formula & space group & case & functional & remark & result \\
\hline
Sn4SiGe5 & Cm & In substituting for Sn (site 2 of 4), 1 in 12 & optB88-vdW & doubtful: it includes the strain energy of another functional's geometry & substitution energy 0.18 eV \\
La2 Np1 Rb3 Te6 & C2/m & - & r2SCAN+rVV10 & - & Js 0.097 T \\
Co1 Fe4 & I4/mmm & - & r²SCAN & - & shear modulus of elasticity 93 GPa; Young's modulus (Y) 240 GPa \\
CsUO2(SeO3)Cl & P21/c & - & r²SCAN & - & formation energy relative to the convex hull 0.0 meV per atom; atomization energy per atom 4.93 eV/atom; mass per unit volume 4.73 g/cm^3; formation energy per atom including spin-orbit coupling -2.254 eV/atom \\
Ge4 Ir1 Pt2 & C2/m & - & r²SCAN & - & unscreened free-electron (Drude) plasma energy 3.79 eV; smallest principal value of unscreened ħω_p 2.30 eV; lowest plasmon frequency 19.75 eV; solar absorptance αs (opaque) 45 %; T_lum (film thickness 10 nm) 24 %; spectral width of the hyperbolic regime 0.00 eV \\
Ag4 As3 Ba1 & P4/mmm & - & r²SCAN & - & ⟨q_Bader⟩(Ba) 1.33 e; ⟨q_Bader⟩(Ag) 0.09 e; ⟨q_Bader⟩(As) -0.56 e \\
Cl6 Cs1 K2 V1 & R3 & - & r2SCAN+U+rVV10 & - & formation energy relative to the convex hull 84 meV per atom; mass per unit volume 2.47 g/cm^3 \\
Cs2 Se1 Te2 Tl2 & C2/m & - & r2SCAN+rVV10 & - & Vzz(Cs) 7.29 ×10²¹ V/m²; electric field gradient asymmetry η at the cesium nucleus 0.19; size of the Cs NMR quadrupolar coupling CQ 0.605 MHz; highest Cs NQR frequency 0.129 MHz; Vzz(Tl) -13.8 ×10²¹ V/m²; electric field gradient asymmetry η at the thallium nucleus 0.74 \\
Fr3IO5 & Cmcm & - & r²SCAN & - & Vzz(I) -4.56 ×10²¹ V/m²; electric field gradient asymmetry η at the iodine nucleus 0.48; size of the I NMR quadrupolar coupling CQ 75.8 MHz; highest I NQR frequency 21.8 MHz \\
Mg2 N1 Sb1 & P6₃/mmc & - & r²SCAN & - & N(EF) 0.099 per eV per atom \\
Al1 Cu2 Ga1 S4 & I4̄2m & - & r2SCAN + SOC & - & undoped electrical conductivity over relaxation time at 900 K 0.0024 ×10¹⁸ per Ω m s \\
O6 Ru2 Ta1(110) slab & P4₂/mnm & - & r²SCAN & - & vacuum work function 5.36 eV \\
amorphous Ga–Ge–Te–Se (17 at.% Ga, 45 at.% Ge, 12 at.% Te and 26 at.% Se) & - & - & r2SCAN+rVV10 & a learned potential made the glass & harmonic heat capacity at 500 K 0.304 J/g·K; harmonic heat capacity at 600 K 0.306 J/g·K \\
Sc3 Se1 Te3 & I4₁32 & - & r2SCAN+rVV10 & - & bulk modulus 53 GPa \\
Cs1 H3 Li2 O3 & P2₁/m & - & r²SCAN & - & elastic modulus c11 45.7 GPa; elastic modulus c12 15.9 GPa; elastic modulus c13 12.5 GPa; elastic modulus c22 78.8 GPa; elastic modulus c23 19.7 GPa; elastic modulus c33 44.9 GPa \\
Ni1 Se2 Te1 Y4 & P2/m & - & HSE & - & calculated band gap Eg 0.00 eV \\
O1 Sc1 Si1 & R3̄m & - & MS1 & - & formation enthalpy -2.14 eV/atom \\
AgCd2AlTe4 & I-42m & Si on Al's site & HSE & - & (+1/0) donor level above the valence band 1.60 eV; donor ionization energy (+1/0) 0.22 eV; acceptor ionization energy (0/-1) 1.63 eV; (0/-1) acceptor level below the conduction band 0.19 eV \\
Cd1 Cl6 Cs1 V1 & C2 & - & r2SCAN+U+rVV10 shifted to the HSE06 gap & - & direct absorption edge (α = 1 μm⁻¹) 3.20 eV; calculated blueshift of the absorption onset from the bandgap 0.14 eV; direct absorption edge (α = 10 μm⁻¹) 5.45 eV; direct-transition absorption coefficient α(589 nm) 0.00 per μm; ideal solar conversion efficiency of a 0.5 micron thick PV cell without phonon-assisted absorption 0.6 % \\
C1 Sb1 Sc4 Si1 & Cmcm & - & r²SCAN & - & N(EF) with SOC 0.69 per eV per atom \\
La6Sb3AsSe2 & C2/m & - & r2SCAN+rVV10 & metallic, and in good metals electrons carry most of the heat & Pugh's ductility index (B/G) 1.76; compressional wave velocity 4.27 km s⁻¹; transverse wave speed cT 2.43 km s⁻¹; mean acoustic wave velocity 2.70 km s⁻¹; T_Debye 254 K; minimum phonon thermal conductivity 0.51 W/(m·K) \\
Al1 C1 Cr1 Fe2 & P4/mmm & - & r²SCAN & - & magnetization M 0.07 μB/atom \\
Hf5 La1 & P6̄2m & - & r²SCAN & - & plasma frequency ωp 2.66 eV; RMS Fermi velocity 2.68 ×10⁵ m/s; electrical resistivity times electron MFP 20.8 ×10⁻¹⁶ Ω m²; minimum plasma frequency 2.38 eV; Drude plasma energy (maximum over directions) 2.79 eV; ρλ product along the best axis 19.5 ×10⁻¹⁶ Ω m² \\
As1 Cu1 Ge1 Te1 & R3m & - & GGA-PBEsol & - & cell volume per atom 24.2 Å3/atom \\